crystal, space group, theory, result
monoclinic indium vanadium telluride InVTe3, P21/m, r2SCAN+rVV10, centroid of the occupied Te 5s PDOS (E_VBM = 0) -11.06 eV; per-atom electron population of the occupied Te(5p) states 4.4; centroid of the occupied Te 5p PDOS (E_VBM = 0) -2.61 eV
monoclinic Ba2TeS4, P21/m, r2SCAN+rVV10, centroid of the occupied S 3p PDOS (E_VBM = 0) -1.82 eV
TlCu2Br8, P-1, r2SCAN+rVV10, centroid of the occupied Br 4p PDOS (E_VBM = 0) -2.27 eV
orthorhombic rubidium yttrium silver telluride RbY2AgTe4, Cmcm, r2SCAN+rVV10, centroid of the occupied Te 5s PDOS (E_VBM = 0) -10.73 eV; per-atom electron population of the occupied Te(5p) states 4.8; centroid of the occupied Te 5p PDOS (E_VBM = 0) -2.18 eV